DFT results

Calculations on the (211) surface of Heusler Rh2MnGe [Fm-3m] with r²SCAN yield an E$_{surf}$ of 1.8 J/m2.